Computed values

We ran r2SCAN+rVV10 on Be9B2C2 (P4/mmm) and found that its density is 2.29 g/cm³, its energy above competing phases is 168 meV/atom, its cohesive energy is 4.84 eV/atom and its states at Fermi level is 0.05 per eV per atom.

We ran DFT-PBE on Y2RhAs (Cmcm) and found that its density is 6.34 g/cm³, its energy above competing phases is 113 meV/atom, its cohesive energy is 5.36 eV/atom and its states at Fermi level is 0.21 per eV per atom.

When Hf3Sb (Fe3P type, I-4) is measured, the density is 12.37 g/cm³ (X-ray density, X-ray powder diffraction). We ran DFT-PBE on Hf3Sb (Pm-3n) and found that its density is 12.56 g/cm³, its energy above competing phases is 128 meV/atom, its cohesive energy is 5.72 eV/atom and its states at Fermi level is 1.19 per eV per atom.

We ran DFT-r2SCAN on Li3Zn2SbO6 (C2/m) and found that its density is 5.32 g/cm³, its energy above competing phases is 13 meV/atom and its cohesive energy is 4.15 eV/atom.

We ran r2SCAN+U on spinel cobalt orthogermanate and found that its density is 5.84 g/cm³ and its energy above competing phases is -15 meV/atom.

When S3O4Cl6 (C2) is calculated with r2SCAN+D4, the density is 1.79 g/cm³.

We ran DFT-r2SCAN on Ag5Fe3Al2S10 (Pm) and found that its density is 4.27 g/cm³.

Experiment gives TiNiSn (F-43m) a density of 7.14 g/cm³ (AgAsMg type, powder, X-ray density). When half-Heusler TiNiSn (F-43m) is calculated with DFT-PBE, the density is 7.10 g/cm³, the energy above competing phases is -112 meV/atom and the cohesive energy is 4.94 eV/atom.

We ran r2SCAN+U on Ca2CoZr2O7 (C2/c) and found that its density is 4.16 g/cm³ and its energy above competing phases is 116 meV/atom.

We ran DFT-r2SCAN on Sr3EuO4 (Cmmm) and found that its density is 5.87 g/cm³, its energy above competing phases is 17 meV/atom, its cohesive energy is 5.34 eV/atom and its states at Fermi level is 0.18 per eV per atom.

When Ba3P14 (P-4m2) is calculated with r2SCAN+rVV10, the density is 3.13 g/cm³ and the cohesive energy is 3.89 eV/atom.

We ran r2SCAN+rVV10 on BaUMoO7 (Cmcm) and found that its density is 7.01 g/cm³, its energy above competing phases is 71 meV/atom and its cohesive energy is 6.32 eV/atom.

When barium hexafluorohafnate (P4_2/mcm) is calculated with DFT-r2SCAN, the density is 5.25 g/cm³, the energy above competing phases is 37 meV/atom and the cohesive energy is 5.85 eV/atom.

We ran r2SCAN+D4 on ordered Si3I3.5Br3.5 (P1) and found that its density is 3.57 g/cm³ and its energy above competing phases is 24 meV/atom.

Experiment gives Cs2O (R-3m) a density of 4.65 g/cm³ and a cohesive energy of 723 kJ/mol, or 2.5 eV per atom (atomization energy of the solid). We ran DFT-r2SCAN on anti-CdCl2-type Cs2O (R-3m) and found that its density is 4.56 g/cm³, its energy above competing phases is -132 meV/atom and its cohesive energy is 2.52 eV/atom.

When Hf3CoOs3Si2 (P-62m) is calculated with DFT-r2SCAN, the density is 14.55 g/cm³, the energy above competing phases is 78 meV/atom, the cohesive energy is 7.09 eV/atom and the states at Fermi level is 0.58 per eV per atom.

When YPtGe2 (Immm) is calculated with DFT-r2SCAN, the density is 9.23 g/cm³, the energy above competing phases is -13 meV/atom, the cohesive energy is 5.33 eV/atom and the states at Fermi level is 0.27 per eV per atom.

We ran r2SCAN+rVV10 on TlAgF4 (I-4m2) and found that its density is 5.71 g/cm³ and its cohesive energy is 3.18 eV/atom.

Experiment gives Pb2O3 (monoclinic, P21/c) a density of 10.05 g/cm³. We ran DFT-r2SCAN on lead sesquioxide (P6_3) and found that its density is 7.80 g/cm³, its energy above competing phases is 173 meV/atom and its cohesive energy is 3.76 eV/atom.

When YAcF6 (Pm-3) is calculated with DFT-r2SCAN, the density is 7.30 g/cm³ and the cohesive energy is 5.91 eV/atom.

We ran DFT-PBE on Cs5GdS4 (P4_2/nmc) and found that its density is 2.91 g/cm³, its energy above competing phases is 85 meV/atom and its cohesive energy is 3.22 eV/atom.

When LiTaN2 (Fd-3m) is calculated with DFT-r2SCAN, the density is 8.65 g/cm³, the energy above competing phases is 52 meV/atom and the cohesive energy is 6.00 eV/atom.

We ran r2SCAN+U on NiFe4Ti3O12 (P1) and found that its density is 4.96 g/cm³ and its energy above competing phases is 37 meV/atom.

In experiments on Nb2GaC (P63/mmc), the density is 7.73 g/cm³. We ran DFT-r2SCAN on MAX-phase niobium gallium carbide and found that its density is 7.69 g/cm³, its energy above competing phases is -17 meV/atom and its states at Fermi level is 0.44 per eV per atom.

When Co2V4O13 (C2/m) is calculated with r2SCAN+U, the density is 4.21 g/cm³ and the energy above competing phases is 49 meV/atom.

In the lab, Rb2Si2O5 (amorphous) shows a density of 3.275 g/cm³. We ran r2SCAN+rVV10 on rubidium disilicate (P2_1/c) and found that its density is 3.34 g/cm³, its energy above competing phases is 18 meV/atom and its cohesive energy is 5.59 eV/atom.

We ran r2SCAN+U on KSrCrF6 (R3) and found that its density is 3.15 g/cm³.

We ran r2SCAN+U on Na3MnFe2O6 (P-1) and found that its density is 4.32 g/cm³ and its energy above competing phases is 10 meV/atom.

When RhHg (Pm-3m) is calculated with DFT-r2SCAN, the density is 15.02 g/cm³, the energy above competing phases is 181 meV/atom, the cohesive energy is 2.81 eV/atom and the states at Fermi level is 0.85 per eV per atom.

We ran DFT-r2SCAN on Li3DyS3 (R-3) and found that its density is 3.44 g/cm³ and its energy above competing phases is 21 meV/atom.

We ran r2SCAN+rVV10 on 1T-Lu2CCl2 and found that its density is 7.16 g/cm³, its energy above competing phases is -50 meV/atom and its cohesive energy is 5.78 eV/atom.

When HfTa3Se2 (P4mm) is calculated with r2SCAN+rVV10, the density is 12.53 g/cm³, the energy above competing phases is 66 meV/atom, the cohesive energy is 6.89 eV/atom and the states at Fermi level is 0.37 per eV per atom.